Computed values

| Crystal | Symmetry | measured | Method | Remark | Heat of formation [eV atom⁻¹] |
|---|---|---|---|---|---|
| strontium metaphosphate | P-1, triclinic | SrP2O6 (phase not stated): formation enthalpy -587.5 kcal/mol (derived from vapour pressure data, Knudsen effusion) | r2SCAN | - | -2.70 |
| AuSnPSe3 | P-1 | - | r2SCAN+rVV10 | - | -0.15 |
| CsScCdS3 | Cmcm | - | AM05 | doubtful: it includes the strain energy of another functional's geometry | -1.47 |
| Sc2InGaS6 | Pm, monoclinic | - | rVV10 | - | -1.34 |
| TlAgZn2Cl6 | C2/c, monoclinic | - | r2SCAN+rVV10 | - | -1.20 |
| Tl3MnBr5 | I4/mcm | - | r2SCAN+U+rVV10 | - | -1.04 |
| PdIn2 | I4/mcm, tetragonal | - | r2SCAN | - | -0.44 |
| L12 Ni3Ge | Pm-3m, cubic | formation enthalpy -117 kJ/mol | r2SCAN+rVV10 | doubtful: it includes the strain energy of another functional's geometry | -0.26 |
| CaPbSn2S4 | P2/m, monoclinic | - | r2SCAN+rVV10 | - | -0.97 |
| defect chalcopyrite mercury selenogallate | - | - | r2SCAN0 | - | -0.69 |
| Cd7S4Te3 | Imm2, orthorhombic | - | BLYP+D3(BJ) | doubtful: it includes the strain energy of another functional's geometry | -0.57 |
| Tl2Hg3Se4 | C2/c, monoclinic | - | r2SCAN+rVV10 | - | -0.33 |
| Rb2PbZnF6 | Fm-3m, cubic | - | PET-MAD-S 1.6 (machine-learned potential) | - | -2.77 |
| Pd8GaAl2 | C2/m, monoclinic | - | r2SCAN | - | -0.62 |
| Cs4Ca3PuCl12 | Im-3m | - | r2SCAN+U | - | -2.52 |
| RaThBi2 | R-3m, rhombohedral | - | r2SCAN+rVV10 | - | -0.97 |
| Cu2AuAl | P4/mmm, tetragonal | - | PET-OMAD-S (machine-learned potential) | - | -0.20 |
| post-perovskite Fe2O3 | Cmcm | Fe2O3 (trigonal, R-3c): formation enthalpy -824 kJ/mol | HSE06 | - | -1.57 |
| Na2In2GeS6 | Cc | - | r2SCANh | - | -0.95 |
| HfNbAsP | P63mc | - | vdW-DF3-opt1 | doubtful: it includes the strain energy of another functional's geometry | -0.99 |
| CoRu2 | P-3m1, trigonal | - | r2SCAN | - | 0.11 |
| W2Ru3Cu3 | Amm2, orthorhombic | - | r2SCAN | - | 0.15 |
| Y2CoSe | Cmcm, orthorhombic | - | r2SCAN | - | -1.07 |
| CaFe2B6 | Immm, orthorhombic | - | r2SCAN | - | -0.35 |
| Cr8O21 | P1, triclinic | Cr8O21 (P-1): formation enthalpy -4677.7 kJ/mol (298 K) | r2SCAN+U | - | -1.69 |
| Sn2Ge2Se2STe | Pm, monoclinic | - | r2SCAN+rVV10 | - | -0.28 |
| LaIr2Ga2 | I4/mmm | - | SCAN | doubtful: it includes the strain energy of another functional's geometry | -0.84 |
| Bi2Hg3S2Cl8 | C2/m | - | PBE | - | -0.75 |
| Li2Mg2NiPtSn2 | P-4m2, tetragonal | - | r2SCAN | - | -0.52 |
| Rh3NiAl4 | P4/mmm, tetragonal | - | SevenNet-0 (machine-learned potential) | - | -0.99 |
| SrPd | Pnma, orthorhombic | - | r2SCAN | - | -0.60 |
| Nb3Cr | Immm, orthorhombic | - | PBEsol | - | 0.07 |